crystal & space group & functional & volume of the conventional unit cell [Å³] & number of formula units Z \\
\hline
In$_3$AlN$_4$ & Pm & PBEsol & 112.7 & 1 \\